NiO3Zn (R-3, rhombohedral) (temperature: 300) was studied in Boltzmann equation in PET-MAD, on a structure that the potential relaxed and DFT didn't, where its mean phonon thermal conductivity κph at 300 K from the Peierls-Boltzmann equation with a learned interatomic potential equals 10.56 W/m-K, its lattice contribution to the thermal conductivity at 300 K, maximum over all directions (Boltzmann transport, machine-learnt potential) equals 11.76 W/m-K, its lattice contribution to the thermal conductivity at 300 K, minimized over direction (Boltzmann equation, ML interatomic potential) equals 8.16 W/m-K, its lattice thermal conductivity anisotropy ratio κ_max/κ_min at 300 K (BTE, machine-learned potential) equals 1.44, its MLIP-BTE average κ_lat at 300 K with no isotope scattering equals 10.81 W/m-K and its average phonon broadening relative to mode frequency at 300 K from the BTE with a machine-learning force field equals 1.29 %.
Ga3GeMgN5 (C2221, orthorhombic) (temperature: 300) was studied in Boltzmann equation in PET-MAD, on a structure that the potential relaxed and DFT didn't, where its mean phonon thermal conductivity κph at 300 K from the Peierls-Boltzmann equation with a learned interatomic potential equals 87.79 W/m-K, its lattice contribution to the thermal conductivity at 300 K, maximum over all directions (Boltzmann transport, machine-learnt potential) equals 95.09 W/m-K, its lattice contribution to the thermal conductivity at 300 K, minimized over direction (Boltzmann equation, ML interatomic potential) equals 75.31 W/m-K, its lattice thermal conductivity anisotropy ratio κ_max/κ_min at 300 K (BTE, machine-learned potential) equals 1.26, its MLIP-BTE average κ_lat at 300 K with no isotope scattering equals 96.97 W/m-K and its average phonon broadening relative to mode frequency at 300 K from the BTE with a machine-learning force field equals 0.34 %.
As6BeZn8 (Cmm2, orthorhombic) (temperature: 300) was studied in Boltzmann equation in PET-MAD, on a structure that the potential relaxed and DFT didn't, where its mean phonon thermal conductivity κph at 300 K from the Peierls-Boltzmann equation with a learned interatomic potential equals 1.22 W/m-K, its MLIP-BTE average κ_lat at 300 K with no isotope scattering equals 1.23 W/m-K, its average phonon broadening relative to mode frequency at 300 K from the BTE with a machine-learning force field equals 6.44 %, its off-diagonal share of the lattice thermal conductivity at 300 K in an MLIP-based BTE calculation equals 29.07 %, its 4ph share of the total scattering rate of heat-carrying phonons at 300 K (phonon BTE with an ML potential) equals 9.9 % and its κ-weighted median phonon MFP (MLIP, BTE, 300 K) equals 15.9 nm.
Within Boltzmann equation in PET-OMat, on a structure that the potential relaxed and DFT didn't, BaBeNd2O5 (I4/mcm, tetragonal) (temperature: 300) is found to have a mean phonon thermal conductivity κph at 300 K from the Peierls-Boltzmann equation with a learned interatomic potential of 4.41 W/m-K, a lattice contribution to the thermal conductivity at 300 K, maximum over all directions (Boltzmann transport, machine-learnt potential) of 4.89 W/m-K, a lattice contribution to the thermal conductivity at 300 K, minimized over direction (Boltzmann equation, ML interatomic potential) of 4.17 W/m-K, a lattice thermal conductivity anisotropy ratio κ_max/κ_min at 300 K (BTE, machine-learned potential) of 1.17, a MLIP-BTE average κ_lat at 300 K with no isotope scattering of 4.45 W/m-K and an average phonon broadening relative to mode frequency at 300 K from the BTE with a machine-learning force field of 2.32 %.